{"compound": "CuAl", "space_group": "P6/mmm", "method": "optB86b-vdW", "unit cell volume [Å³]": 90.71, "number of formula units Z": 3}
{"compound": "Ti4Au4AlIn3", "space_group": "Imm2", "method": "HSE06 hybrid DFT", "cell volume [Å³]": 428.9, "number of atoms in the cell": 24, "volume per atom [Å³]": 17.87}
{"compound": "Pb2Sn4Zn2SeS7", "space_group": "P1", "method": "DFT (PBEsol)", "unit cell volume (16 atoms) [Å³]": 386.3, "volume per atom [Å³]": 24.15}
{"compound": "TiCoGe", "space_group": "F-43m", "method": "r2SCAN meta-GGA", "cell volume V [Å³]": 178.0, "number of atoms in the cell": 12}
{"compound": "TaTiW2Mo2", "space_group": "I4/mmm", "method": "r2SCAN meta-GGA", "unit-cell volume (24 atoms) [Å³]": 384.2}
{"compound": "post-perovskite manganese(III) oxide", "space_group": "Cmcm", "method": "DFT (PBEsol)", "unit cell volume [Å³]": 182.9, "number of formula units Z": 4}
{"compound": "La2AlSi", "space_group": "Amm2", "method": "r2SCAN meta-GGA", "unit cell volume [Å³]": 439.3, "number of atoms in the cell": 16}
{"compound": "Co2PtNiSi4", "space_group": "Pm", "method": "GFN1-xTB (tight binding)", "remark": "doubtful: it relaxed to a cell whose proportions differ from the given one's by over 8%", "volume of the conventional unit cell (8 atoms) [Å³]": 109.3}
{"compound": "Rb2PuO2Cl4", "space_group": "C2/m", "method": "CHGNet 0.3.0 (machine-learned potential)", "cell volume [Å³]": 527.2, "number of formula units Z": 2, "volume per atom [Å³]": 29.29}
{"compound": "C6H8CdClO3P", "space_group": "C2/c", "method": "r2SCAN+rVV10", "conventional cell volume (160 atoms) [Å³]": 1707}
{"compound": "Mg2GeSiN4", "space_group": "Pc", "method": "MACE-MPA-0 (machine-learned potential)", "volume of the conventional unit cell [Å³]": 184.2, "number of formula units Z": 2}
{"compound": "SnZnO2", "space_group": "P4mm", "method": "DFT-LDA", "unit cell volume (Z = 1) [Å³]": 64.46, "volume per atom [Å³]": 16.11}
{"compound": "niobium pentaiodide", "space_group": "P-1", "method": "revTPSS", "unit cell volume (Z = 2) [Å³]": 499.7}
{"compound": "gallium vanadate", "space_group": "P2/c", "method": "DFT (PBEsol)", "cell volume V (Z = 2) [Å³]": 115.7}
{"compound": "CuRhO2", "space_group": "C2/m", "method": "PET-OMAD-S (machine-learned potential)", "cell volume V [Å³]": 92.04, "number of formula units Z": 2}
{"compound": "LiTiReO6", "space_group": "P312", "method": "r2SCAN meta-GGA", "volume of the conventional unit cell [Å³]": 100.9, "number of formula units Z": 1}